Ba3SrCa in Cmcm by DFT (r2SCAN) => cohesive energy 1.97 eV/atom, density 3.05 g/cm³
Ba4PdAs in P2/m by r2SCAN+rVV10 => cohesive energy 3.44 eV/atom, density 4.13 g/cm³
UOS in P213 by DFT (r2SCAN) => cohesive energy 6.55 eV/atom, density 8.48 g/cm³; vs experiment: UOS (P4/nmm): density = 9.6 g/cm³ (X-ray)
PuRh3C in Pm-3m by DFT (r2SCAN) => cohesive energy 5.76 eV/atom, density 12.77 g/cm³, formation energy with spin-orbit coupling -0.343 eV/atom